{"formula": "Hf2Pt2InSb", "sg": "I-42d, no. 122", "xc": "HSE06 + SOC", "intrinsic Seebeck coefficient along the a axis at 600 K [μV/K]": -2, "intrinsic Seebeck coefficient along the a axis at 900 K [μV/K]": -43, "intrinsic Seebeck coefficient along the c axis at 600 K [μV/K]": -86, "intrinsic Seebeck coefficient along the c axis at 900 K [μV/K]": -73}
{"formula": "RhSeF", "sg": "P3m1, no. 156", "xc": "r2SCAN + SOC", "remark": "The undoped crystal's own electrons and holes change the coefficient by 10 μV/K or more up to 10¹⁸ per cm³ at 900 K, and the second set's often at heavier doping and lower temperature too. Those values hang on the gap, and on giving electrons and holes the same relaxation time. r2SCAN usually makes a gap too narrow. HSE06 gives these bands a gap of 1.67 eV", "intrinsic Seebeck coefficient along the a axis at 600 K [μV/K]": -164, "intrinsic Seebeck coefficient along the a axis at 900 K [μV/K]": -161, "intrinsic Seebeck coefficient along the c axis at 600 K [μV/K]": 318, "intrinsic Seebeck coefficient along the c axis at 900 K [μV/K]": 130}
{"formula": "La3TiAs5", "sg": "P63/mcm, no. 193", "xc": "r2SCAN + SOC", "remark": "The undoped crystal's own electrons and holes change the coefficient by 10 μV/K or more up to 10²¹ per cm³ at 300 K, up to 10²¹ at 600 K and up to 10²¹ at 900 K, and the second set's often at heavier doping and lower temperature too. Those values hang on the overlap, and on giving electrons and holes the same relaxation time. r2SCAN can close a real gap. HSE06 gives these bands no gap", "undoped Seebeck coefficient at 300 K [μV/K]": 14, "undoped Seebeck coefficient at 600 K [μV/K]": 22, "undoped Seebeck coefficient at 900 K [μV/K]": 27}
{"formula": "MgGeSe2", "sg": "P-3m1", "xc": "r2SCAN + SOC", "remark": "The undoped crystal's own electrons and holes change the coefficient by 10 μV/K or more up to 10¹⁸ per cm³ at 900 K, and the second set's often at heavier doping and lower temperature too. Those values hang on the gap, and on giving electrons and holes the same relaxation time. r2SCAN usually makes a gap too narrow. HSE06 gives these bands a gap of 1.33 eV", "undoped Seebeck coefficient at 600 K [μV/K]": -454, "undoped Seebeck coefficient at 900 K [μV/K]": -300}
{"formula": "YGaTe3", "sg": "Ama2, no. 40", "xc": "r2SCAN + SOC", "remark": "The undoped crystal's own electrons and holes change the coefficient by 10 μV/K or more up to 10¹⁸ per cm³ at 600 K and up to 10¹⁹ at 900 K, and the second set's often at heavier doping and lower temperature too. Those values hang on the gap, and on giving electrons and holes the same relaxation time. r2SCAN usually makes a gap too narrow. HSE06 gives these bands a gap of 0.84 eV", "undoped Seebeck coefficient at 300 K [μV/K]": -110, "undoped Seebeck coefficient at 600 K [μV/K]": -96, "undoped Seebeck coefficient at 900 K [μV/K]": -95}
{"formula": "CsCu2Sc3Te6", "sg": "C2/m, no. 12", "xc": "r2SCAN + SOC", "remark": "The undoped crystal's own electrons and holes change the coefficient by 10 μV/K or more up to 10¹⁹ per cm³ at 300 K, up to 10¹⁹ at 600 K and up to 10²⁰ at 900 K, and the second set's often at heavier doping and lower temperature too. Those values hang on the gap, and on giving electrons and holes the same relaxation time. r2SCAN usually makes a gap too narrow. HSE06 gives these bands a gap of 0.47 eV", "Seebeck coefficient S of the undoped material in its most conductive direction at 300 K [μV/K]": 155, "Seebeck coefficient S of the undoped material in its most conductive direction at 600 K [μV/K]": 102, "Seebeck coefficient S of the undoped material in its most conductive direction at 900 K [μV/K]": 73, "zero-doping Seebeck coefficient at 300 K in the second most conductive principal direction [μV/K]": -98, "zero-doping Seebeck coefficient at 600 K in the second most conductive principal direction [μV/K]": -108, "zero-doping Seebeck coefficient at 900 K in the second most conductive principal direction [μV/K]": -107}
{"formula": "wurtz-stannite Cu2HgSiSe4", "xc": "HSE06 + SOC", "undoped Seebeck coefficient at 600 K [μV/K]": -646, "undoped Seebeck coefficient at 900 K [μV/K]": -431}
{"formula": "LaAlTe2", "sg": "Pm, no. 6", "xc": "HSE06 + SOC", "S (undoped, third-best conducting axis, 300 K) [μV/K]": 284, "S (undoped, third-best conducting axis, 600 K) [μV/K]": 91, "S (undoped, third-best conducting axis, 900 K) [μV/K]": 18}
{"formula": "MgHgTe2", "sg": "P-4m2, no. 115", "xc": "r2SCAN + SOC", "remark": "The undoped crystal's own electrons and holes change the coefficient by 10 μV/K or more up to 10¹⁸ per cm³ at 900 K, and the second set's often at heavier doping and lower temperature too. Those values hang on the gap, and on giving electrons and holes the same relaxation time. r2SCAN usually makes a gap too narrow. HSE06 gives these bands a gap of 1.13 eV", "intrinsic Seebeck coefficient along the a axis at 600 K [μV/K]": -495, "intrinsic Seebeck coefficient along the a axis at 900 K [μV/K]": -329, "intrinsic Seebeck coefficient along the c axis at 600 K [μV/K]": -468, "intrinsic Seebeck coefficient along the c axis at 900 K [μV/K]": -311}
{"formula": "DyCuOSe", "sg": "P4/nmm", "xc": "r2SCAN + SOC", "undoped Seebeck coefficient at 900 K [μV/K]": -588}
{"formula": "CuPt2S4", "sg": "P2/m, no. 10", "xc": "HSE06 + SOC", "undoped Seebeck coefficient at 600 K [μV/K]": -72, "undoped Seebeck coefficient at 900 K [μV/K]": -25}
{"formula": "LaYCu2O2Te2", "sg": "P4mm, no. 99", "xc": "r2SCAN + SOC", "intrinsic Seebeck coefficient along the a axis at 900 K [μV/K]": 384, "intrinsic Seebeck coefficient along the c axis at 900 K [μV/K]": -724}
{"formula": "BiTeI", "sg": "P3m1, no. 156", "xc": "r2SCAN + SOC", "remark": "The undoped crystal's own electrons and holes change the coefficient by 10 μV/K or more up to 10¹⁹ per cm³ at 600 K and up to 10¹⁹ at 900 K, and the second set's often at heavier doping and lower temperature too. Those values, of which some even have their sign reversed, hang on the gap, and on giving electrons and holes the same relaxation time. r2SCAN usually makes a gap too narrow. HSE06 gives these bands a gap of 0.44 eV", "undoped Seebeck coefficient at 300 K [μV/K]": -116, "undoped Seebeck coefficient at 600 K [μV/K]": -80, "undoped Seebeck coefficient at 900 K [μV/K]": -64}
{"formula": "tetragonal InTe", "xc": "HSE06 + SOC", "undoped Seebeck coefficient at 300 K [μV/K]": -87, "undoped Seebeck coefficient at 600 K [μV/K]": -65, "undoped Seebeck coefficient at 900 K [μV/K]": -67}
{"formula": "β-Ca3N2", "xc": "r2SCAN + SOC", "remark": "The undoped crystal's own electrons and holes change the coefficient by 10 μV/K or more up to 10¹⁸ per cm³ at 900 K, and the second set's often at heavier doping and lower temperature too. Those values hang on the gap, and on giving electrons and holes the same relaxation time. r2SCAN usually makes a gap too narrow. HSE06 gives these bands a gap of 1.72 eV", "undoped Seebeck coefficient at 900 K [μV/K]": -541}
{"formula": "BaAuAs", "sg": "P63/mmc, no. 194", "xc": "r2SCAN + SOC", "remark": "The undoped crystal's own electrons and holes change the coefficient by 10 μV/K or more up to 10²⁰ per cm³ at 300 K, up to 10²⁰ at 600 K and up to 10²⁰ at 900 K, and the second set's often at heavier doping and lower temperature too. Those values, of which some even have their sign reversed, hang on the overlap, and on giving electrons and holes the same relaxation time. r2SCAN can close a real gap", "intrinsic Seebeck coefficient along the a axis at 300 K [μV/K]": 14, "intrinsic Seebeck coefficient along the a axis at 600 K [μV/K]": -9, "intrinsic Seebeck coefficient along the a axis at 900 K [μV/K]": -23, "intrinsic Seebeck coefficient along the c axis at 300 K [μV/K]": 33}
{"formula": "CuGaS2", "sg": "Pmn21, no. 31", "xc": "r2SCAN + SOC", "remark": "The undoped crystal's own electrons and holes change the coefficient by 10 μV/K or more up to 10¹⁹ per cm³ at 300 K, up to 10²⁰ at 600 K and up to 10²⁰ at 900 K, and the second set's often at heavier doping and lower temperature too. Those values, of which some even have their sign reversed, hang on the gap, and on giving electrons and holes the same relaxation time. r2SCAN can close a real gap. HSE06 gives these bands a gap of 0.73 eV", "undoped Seebeck coefficient at 300 K [μV/K]": -40, "undoped Seebeck coefficient at 600 K [μV/K]": -30, "undoped Seebeck coefficient at 900 K [μV/K]": -33}
{"formula": "InGeS3", "sg": "C2/m, no. 12", "xc": "HSE06 + SOC", "undoped Seebeck coefficient at 900 K [μV/K]": -540}
{"formula": "CuPtPS2", "sg": "Cmc21, no. 36", "xc": "HSE06 + SOC", "intrinsic Seebeck coefficient along the a axis at 600 K [μV/K]": 187, "intrinsic Seebeck coefficient along the a axis at 900 K [μV/K]": 116, "thermoelectric power of the undoped crystal parallel to the b axis at 600 K [μV/K]": 19, "thermoelectric power of the undoped crystal parallel to the b axis at 900 K [μV/K]": 35, "intrinsic Seebeck coefficient along the c axis at 600 K [μV/K]": -150, "intrinsic Seebeck coefficient along the c axis at 900 K [μV/K]": -88}
{"formula": "PbSnS3", "sg": "Pnma", "xc": "r2SCAN + SOC", "remark": "The undoped crystal's own electrons and holes change the coefficient by 10 μV/K or more up to 10¹⁸ per cm³ at 900 K, and the second set's often at heavier doping and lower temperature too. Those values hang on the gap, and on giving electrons and holes the same relaxation time. r2SCAN usually makes a gap too narrow. HSE06 gives these bands a gap of 1.56 eV", "undoped Seebeck coefficient at 600 K [μV/K]": -139, "undoped Seebeck coefficient at 900 K [μV/K]": -110}
{"formula": "Zr2TiNi4Sb4", "sg": "I-42m, no. 121", "xc": "r2SCAN + SOC", "remark": "The undoped crystal's own electrons and holes change the coefficient by 10 μV/K or more up to 10¹⁸ per cm³ at 600 K and up to 10¹⁹ at 900 K, and the second set's often at heavier doping and lower temperature too. Those values, of which some even have their sign reversed, hang on the gap, and on giving electrons and holes the same relaxation time. HSE06 gives these bands a gap of 0.69 eV", "undoped Seebeck coefficient at 300 K [μV/K]": 186, "undoped Seebeck coefficient at 600 K [μV/K]": 15, "undoped Seebeck coefficient at 900 K [μV/K]": -63}
{"formula": "Sr2ZnAsP", "sg": "Cmc21, no. 36", "xc": "HSE06 + SOC", "intrinsic Seebeck coefficient along the a axis at 900 K [μV/K]": -304, "thermoelectric power of the undoped crystal parallel to the b axis at 900 K [μV/K]": 121, "intrinsic Seebeck coefficient along the c axis at 900 K [μV/K]": -519}
{"formula": "NaLi5Sn4", "sg": "R3m, no. 160", "xc": "HSE06 + SOC", "intrinsic Seebeck coefficient along the a axis at 300 K [μV/K]": -10, "intrinsic Seebeck coefficient along the a axis at 600 K [μV/K]": -21, "intrinsic Seebeck coefficient along the a axis at 900 K [μV/K]": -29}
{"formula": "famatinite-type Cu3SbSe4", "xc": "r2SCAN + SOC", "remark": "The undoped crystal's own electrons and holes change the coefficient by 10 μV/K or more up to 10²¹ per cm³ at 300 K, up to 10²¹ at 600 K and up to 10²¹ at 900 K, and the second set's often at heavier doping and lower temperature too. Those values hang on the overlap, and on giving electrons and holes the same relaxation time. r2SCAN can close a real gap. HSE06 gives these bands no gap", "intrinsic Seebeck coefficient along the a axis at 300 K [μV/K]": 13, "intrinsic Seebeck coefficient along the a axis at 600 K [μV/K]": 22, "intrinsic Seebeck coefficient along the a axis at 900 K [μV/K]": 27, "intrinsic Seebeck coefficient along the c axis at 300 K [μV/K]": 49, "intrinsic Seebeck coefficient along the c axis at 600 K [μV/K]": 82, "intrinsic Seebeck coefficient along the c axis at 900 K [μV/K]": 101}